1. orthorhombic NbPd (Pmma, no. 51): HSE unit cell volume (4 atoms) 63.88 Å³
2. monoclinic W2Se3S (Cm, no. 8): PET-OMat-S+D3(BJ) (machine-learned potential) cell volume V 466.3 Å³, number of atoms in the cell 24
3. trigonal NbW2 (P-3m1, no. 164): revPBE unit-cell volume (Z = 1) 50.33 Å³, volume per atom 16.78 Å³
4. trigonal NaLi2Tl3F12 (P3, no. 143): r²SCAN cell volume 201.4 Å³, number of atoms in the cell 18
5. rhombohedral Ti6CSb (R-3, no. 148): GGA-PBEsol volume of the conventional unit cell (hexagonal axes, Z = 3) 379.5 Å³
6. α-GaF3: r²SCAN cell volume (hexagonal axes) 276.5 Å³, number of formula units Z 6
7. tetragonal HfNbZn6 (P4/mmm, no. 123): GAM volume of the conventional unit cell (Z = 1) 129.6 Å³
8. orthorhombic RuCo2NiIrAl5 (Amm2, no. 38): MACE-MPA-0 (machine-learned potential) volume of the unit cell (Z = 2) 252.2 Å³
9. monoclinic BaHBrCl (Pm, no. 6): r²SCAN cell volume 217.5 Å³, number of atoms in the cell 8, volume per atom 27.18 Å³
10. monoclinic Ga2PAs (Cm, no. 8): DFT-LDA unit cell volume (16 atoms) 334.6 Å³
11. rhombohedral perovskite LaAlO3: r²SCAN conventional cell volume (hexagonal axes, Z = 6) 326.7 Å³, volume per atom 10.89 Å³
12. tetragonal MgCdTe2 (P-4m2, no. 115): r²SCAN volume of the unit cell (4 atoms) 137.9 Å³
13. HfTiTl4Al6 (Amm2): GGA-PBEsol cell volume (24 atoms) 483.7 Å³
14. monoclinic Sc2SnTe5 (C2/m, no. 12): r2SCAN+rVV10 cell volume 4461 Å³, number of formula units Z 18, volume per atom 30.98 Å³
15. trigonal YGaN2 (P3m1, no. 156): DFT-LDA volume of the conventional unit cell (Z = 1) 56.99 Å³, volume per atom 14.25 Å³
16. monoclinic Hf3SnGe2Si2O16 (C2, no. 5): SevenNet-l3i5 (machine-learned potential) cell volume 493.7 Å³, number of formula units Z 2, volume per atom 10.29 Å³
17. monoclinic CuAg2C3N3Se3 (Cm, no. 8): DFT-LDA cell volume (Z = 2) 521.3 Å³
18. monoclinic Y2ZnPtO6 (C2/m, no. 12): HSE unit cell volume (20 atoms) 237.3 Å³
19. hexagonal YFe3Ir2 (P6/mmm, no. 191): r²SCAN unit cell volume (Z = 1) 98.40 Å³, volume per atom 16.40 Å³
20. orthorhombic NaLiGa3 (Cmcm, no. 63): r²SCAN unit cell volume (Z = 4) 365.2 Å³, volume per atom 18.26 Å³
21. diamond-cubic Ge (Fd-3m): rSCAN cell volume 184.1 Å³, number of atoms in the cell 8
22. InAlSn4P2 (P-6m2): PET-MAD-S 1.6 (machine-learned potential) unit cell volume 192.7 Å³, number of formula units Z 1
23. K2CaMg2Te4 (C2/m): DFT-LDA cell volume 577.0 Å³, number of formula units Z 2
24. pyrite-type ZnSe2 (Pa-3, no. 205): GGA-PBEsol volume of the unit cell (12 atoms) 242.8 Å³, volume per atom 20.23 Å³